Computed values

Co2MnCrTa2 (C2/m, #12) | DFT (PBEsol) | density of electronic states g(E) within roughly 0.4 eV on either side of the Fermi level: 1.220 states/eV per atom | degree of spin polarisation around E_F: -3.12 % | G_VRH: 121.3 GPa | E_VRH: 315.2 GPa | highest zone-center phonon frequency of the computed cell: 339.1 cm⁻¹ | maximum local spin moment: 0.503 Bohr magnetons
La3SbBiAs (C2/c, #15), at 1.5 GPa | GAM | density of electronic states g(E) within roughly 0.4 eV on either side of the Fermi level: 0.342 states/eV per atom
Ba4As (Pm-3m, #221), germanium at the arsenic position (GeAs), 12.5% Ge | r2SCAN meta-GGA | density of electronic states g(E) within roughly 0.4 eV on either side of the Fermi level: 1.012 states/eV per atom
Zn2HgSeTe2 (C222, #21) | vdW-DF3-opt1 | density of electronic states g(E) within roughly 0.4 eV on either side of the Fermi level: 0.057 states/eV per atom